Computed values

DFT (PBEsol) predicts that α-IrV (uniaxially strained by +1.2% along [010]) has a lowest optical phonon at the zone centre (negative if imaginary) of 120.5 cm⁻¹.
r²SCAN shifted to the HSE06 gap gives SnNpNa₂S₄ (P2/m) a refractive index at 589 nm (at 34° from a) of 2.47, a refractive index at 589 nm (along b) of 2.73 and a refractive index at 589 nm (at 15° from c) of 2.79.
r²SCAN+rVV10 gives Y5In2Te2 (Cmce) an elastic constant (C44) of 38.0 GPa, an elastic constant (C55) of 36.6 GPa and an elastic constant (C66) of 18.9 GPa.
HSE06 + SOC gives hole-type charge carriers in monoclinic Ga₂Se₃ a highest power factor over relaxation time (300 K) of 6.6 ×10¹⁰ W/(m K² s), a highest power factor over relaxation time (600 K) of 17 ×10¹⁰ W/(m K² s) and a highest power factor over relaxation time (900 K) of 26 ×10¹⁰ W/(m K² s).
r²SCAN+rVV10 predicts that Sn₃GeTe₄ (Cm) has a formation energy of -0.21 eV/atom.
r2SCAN meta-GGA gives Sn₂PdSr₂O₈ (C2/m) a static dielectric constant of 9.6.
rSCAN gives Sc₂La₂Si₂N (I4/mmm) a density of states within about 0.2 eV of the Fermi level of 0.831 states/eV per atom.
r2SCAN meta-GGA gives β-AlBaF₅ an elastic constant (C44) of 24.3 GPa, an elastic constant (C55) of 18.8 GPa, an elastic constant (C66) of 25.5 GPa, an elastic constant (C15) of -4.6 GPa, an elastic constant (C25) of -5.6 GPa and an elastic constant (C35) of 2.9 GPa.